Calculated properties

Formula, Space group, Case, experiment, Method, Remark, Result
Hg₂PaBr₄, #12, -, -, r2SCAN+rVV10, -, effective electron mass in the b direction 9.0 m_e; me* (22° from c*) 44 m_e
Ti₂VAu, #123, -, -, DFT-PBEsol, -, formation energy from the elements -0.27 eV atom⁻¹
Y₃PSe₂, #71, -, -, DFT-r2SCAN, -, shear modulus of elasticity 51.6 GPa; E-modulus 128 GPa; Poisson's ratio 0.24; theoretical density 5.34 g/cm3; bulk modulus B 83.6 GPa; universal anisotropic index 0.96
GeO₂, -, "F–vacancy pair moving on the O sublattice, α-quartz, q=+1", -, RPA+ on r2SCAN's orbitals, this method missed its lab check, ΔEm for three-dimensional migration 3.67 eV
AgAu₆Sc₇O₁₄(3̄122) surface, #2, -, -, DFT-r2SCAN, -, surface ionization potential (IP) 5.13 eV
Pd₅Au, #65, -, -, DFT-r2SCAN, -, C11 214 GPa; C12 158 GPa; C13 158 GPa; C22 211 GPa; C23 165 GPa; C33 211 GPa
RbCu₂S₃(111) surface, #63, -, -, DFT-r2SCAN, -, surface energy per unit area 0.31 J/m²
Li2PtH6, Fm-3m, -, -, DFT-HSE06, -, "calculated minimum direct band gap 5.64 eV; calculated energy gap including spin-orbit interaction 3.87 eV; calculated direct gap Eg,dir with spin-orbit coupling included 5.48 eV"
CaAgIn₆, #65, -, -, DFT-r2SCAN, -, real part of the dielectric function at 633 nm -30; imaginary permittivity ε″ at 633 nm 18
orthorhombic LaS₂(100) surface, -, 4.0 Å slab, -, DFT-PBEsol, -, surface energy per unit area 0.52 J/m²
SnP₂O₇, #2, -, -, DFT-r2SCAN, -, electron effective mass at 18° from [011] 0.64 m_e; conduction-band effective mass 14° off the bc-plane normal 0.69 m_e; electron effective mass at 13° from [011̄] 0.75 m_e
Cu₂CdSiTe₂S₂, #5, -, -, DFT-r2SCAN, signs depend on the cell's orientation, SHG coefficient d23 -52.5 pm/V; SHG coefficient d14 -35.7 pm/V; SHG coefficient d22 -29.3 pm/V; SHG coefficient d16 15.0 pm/V
V₄InAl, #123, -, -, DFT-r2SCAN, -, ε2 at 3 eV excluding the intraband (Drude) term 22; ε2 at 5 eV excluding the intraband (Drude) term 8.4
FePS, #14, self-trapped hole (STH), -, DFT-r2SCAN, no self-trapped carrier was found, polaron stabilization energy 0.00 eV
Zr5Sb3S, P63/mcm, at 300 K, -, DFT-r2SCAN, "metallic, and in good metals electrons carry most of the heat; the lattice part leaves out scattering by electrons, so may be too high", lattice contribution to the thermal conductivity parallel to a 3.5 W/m-K; κL along b 3.5 W/m-K; lattice thermal conductivity κl in the c direction 3.9 W/m-K
ZrS₂, #166, -, ZrS2 (phase not stated): band gap = 1.68 eV (indirect), HSE06+D3(BJ), -, calculated energy gap 1.26 eV
Hg₂MoO₄, #13, -, -, r2SCAN+rVV10, without LO-TO splitting, ω_max(Γ) 890 cm-1
CuAg₈, #139, -, -, DFT-PBEsol, doubtful, density of states N(E) averaged over approximately EF ± 0.2 eV 0.250 states/eV per atom
Ta3PdAu2, P4/mmm, on the lattice of Ta3PdPt2, -, rVV10, -, density of states N(E) averaged over approximately EF ± 0.2 eV 0.644 states/eV per atom
Y₃ScC₂Te₂, #156, with the lattice vectors of Y₃ScC₂Se₂, -, DFT-r2SCAN, doubtful, phonon resistivity ρph perpendicular to c at T = 300 K 38.65 μΩ·cm; c-axis ρe-ph at 300 K 111.8 μΩ·cm; λe-ph 0.180; electronic MFP λe (T = 300 K) 13.16 nm
tetragonal rutile SnO₂, -, Pd substituting for Sn, -, r2SCAN with HSE06 band edges, further charges may be stable, "zero-phonon line (ZPL) for electron capture at q = +1 2.10 eV; dFC (electron capture, initial charge state +1) 0.47 eV; average phonon energy ⟨ħω⟩ for electron trapping at a defect of charge +1 72 meV; HR factor S, lower limit (e⁻ capture, charge state +1) 6.5; classical energy barrier to non-radiative electron capture by the defect in charge state +1 1.44 eV; vertical emission energy for radiative electron capture by the +1 state 1.64 eV"
Gd2Cu(SeO3)4, P21/c, -, -, DFT-r2SCAN, -, nearest-neighbour Se–O distance 1.68 angstrom; nearest-neighbour Cu–O distance 1.91 angstrom; nearest-neighbour Gd–O distance 2.39 angstrom
CsBiO₂, #15, -, -, DFT-r2SCAN, -, electron Fröhlich coupling constant 3.57; electron polaron stabilization energy 138 meV; polaron effective mass m*p (electron) 2.1 m_e; Fröhlich α (holes) 6.80; average LO phonon energy 37 meV
amorphous Sn57In22Zn11Ga10 oxide, -, -, -, r2SCAN+rVV10, a learned potential made the glass; this method failed its lab check; its conductivities tend to be low, kAF (T = 300 K) 0.821 W/m-K; coefficient of thermal diffusivity at 300 K 0.324 mm²/s
Ba₃PtP, #14, -, -, r2SCAN+rVV10, -, N(EF) with SOC 0.44 per eV per atom
B₂NAs, #156, -, -, rev-vdW-DF2, -, V/N 12.1 Å³ per atom
KPuVBr₆, #163, -, -, r2SCAN+U+rVV10, -, "unsigned on-site spin magnetic moment (Pu, w/ SOC) 4.65 μ_B; unsigned on-site spin magnetic moment (V, w/ SOC) 2.59 μ_B; net spin moment with SOC 7.86 μB per formula unit"
WMo₂Se₄S₂, #156, mobile holes (h⁺), -, r2SCAN + spin-orbit coupling, "The undoped crystal's own electrons and holes change the coefficient by 10 μV/K or more up to 10¹⁹ per cm³ at 900 K, and the second set's often at heavier doping and lower temperature too. Those values hang on the gap, and on giving electrons and holes the same relaxation time. r2SCAN usually makes a gap too narrow. HSE06 gives these bands a gap of 1.13 eV", thermoelectric power (TEP) at 300 K with doping of 1e+18 per cubic centimetre 478 μV/K; thermoelectric power (TEP) at 300 K with doping of 1e+19 per cubic centimetre 283 μV/K; thermoelectric power (TEP) at 300 K with doping of 1e+20 per cubic centimetre 119 μV/K; thermoelectric power (TEP) at 300 K with doping of 1e+21 per cubic centimetre 46 μV/K
SrNi₂(PO₄)₂, #148, -, -, r2SCAN+U, -, electron effective mass mn* (density of states) 35 m_e; effective density of states in the conduction band at 300 K 5.1e+21 cm^-3; separation between the lowest conduction band and the next one of the same spin 0.00 eV; hole effective mass mp* 6.4 m_e; density-of-states mass md* for holes 14 m_e; effective density of states in the valence band at 300 K 1.3e+21 cm^-3
NbRuSi, #187, "biaxially strained by +3% in the (101̄0) plane, cell otherwise fixed", -, DFT-r2SCAN, -, lowest Γ-point phonon frequency excluding acoustic modes (imaginary reported as negative) 111.9 cm-1
YAl2Si2, P-3m1, -, -, DFT-r2SCAN, -, compression modulus 83 GPa
Na2CoCl2F2, C2/m, -, -, r2SCAN+U, -, site-projected magnetic moment of Co 2.56 μ_B; site-projected magnetic moment of Cl 0.06 μ_B; site-projected magnetic moment of F 0.04 μ_B